DFT results

Zr4N4AtI3 in P-1 by rev-vdW-DF2 → calculated E_gap 1.02 eV
Na₂HP₃O₉ in P-1 by r2SCAN meta-GGA → elastic stiffness C11 123 GPa, elastic stiffness C12 19.0 GPa, elastic stiffness C13 12.5 GPa, elastic stiffness C22 56.7 GPa, elastic stiffness C23 11.1 GPa, elastic stiffness C33 52.4 GPa
rhombohedral Ga₂O₃ (01-12)/BiGaO₃ (001) stack by r²SCAN+rVV10 → work per unit area to separate the interface into two free surfaces 1.53 J m⁻², shortest distance across the interface 1.82 angstrom, potential step due to the interface dipole -1.62 eV
SiSeS in Ima2 by r²SCAN and r²SCAN+rVV10 (remark: signs depend on the cell's orientation) → electrooptic constant r33 0.52 pm/V, electrooptic constant r23 0.49 pm/V, electrooptic constant r42 0.27 pm/V, electrooptic constant r13 0.10 pm/V, electrooptic constant r51 0.07 pm/V
intermetallic Ti₂Pt₃Zn₂ in R-3m by r2SCAN meta-GGA → interband ε2 at 3 eV 14, interband ε2 at 5 eV 11
Pb₂Ca₂SbBiSe in I4mm by DFT (PBEsol) → cell volume per atom 32.7 A^3/atom
BaCr(AsO₄)₂ in C2/m, at 300 K by r²SCAN+U → phonon frequency below which 50% of the heat is carried 85 cm^-1, phonon frequency below which 90% of the heat is carried 345 cm^-1
monolayer WS2 on Ag(110) by r²SCAN+rVV10 with HSE06 band edges (remark: this method failed a lab check: a barrier's change between two contacts, against spectra) → Schottky barrier to the conduction band 0.401 eV, Schottky barrier to the valence band 1.66 eV